{"compound": "F-43m InP(100) on F-43m CdS(100), fit 2", "method": "r2SCAN+rVV10", "min. cross-interface atomic distance [Å]": 2.50}
{"compound": "Ta(100)/CaPtO3(001) junction", "method": "r2SCAN+rVV10", "smallest cross-interface atomic separation [Å]": 1.95}
{"compound": "hexagonal La(0001)/CdF2(111) junction", "method": "r2SCAN+rVV10", "smallest cross-interface atomic separation [Å]": 2.36, "interface dipole [eV]": -1.50}
{"compound": "P63/mmc VP(10-10) on C2/m Lu2Si2O7(110)", "method": "r2SCAN+rVV10", "smallest cross-interface atomic separation [Å]": 1.74, "interface dipole [eV]": 0.926}
{"compound": "trigonal SiO2(10-10)/SrCO3(100) junction, fit 2", "method": "r2SCAN+rVV10", "smallest cross-interface atomic separation [Å]": 1.66}
{"compound": "CoSn(0001)/InSb(111)A junction", "method": "r2SCAN+rVV10", "smallest cross-interface atomic separation [Å]": 2.52, "interface dipole [eV]": 0.754}
{"compound": "Ta2Ni(101)/PbZrO3(100) junction", "method": "r2SCAN+rVV10", "smallest cross-interface atomic separation [Å]": 1.93, "interface dipole [eV]": 0.985}
{"compound": "IrGe(001)/InGa3N4(010) [wurtzite (11-20)] junction", "method": "r2SCAN+rVV10", "smallest cross-interface atomic separation [Å]": 1.91, "interface dipole [eV]": 0.14}
{"compound": "Fm-3m InTe(100) on I41/a BaMoO4(001)", "method": "r2SCAN+rVV10", "smallest cross-interface atomic separation [Å]": 2.44, "interface dipole [eV]": 0.46}
{"compound": "ErMg(110)/Bi2Te2Se(0001) junction", "method": "r2SCAN+rVV10", "smallest cross-interface atomic separation [Å]": 2.68}
{"compound": "Pm-3m MgAu(110) on Ia-3 Y2O3(110)", "method": "r2SCAN+rVV10", "smallest cross-interface atomic separation [Å]": 1.94, "interface dipole [eV]": 1.94}
{"compound": "cubic ZnS(110)/cubic C(110) junction", "method": "r2SCAN+rVV10", "smallest cross-interface atomic separation [Å]": 1.82}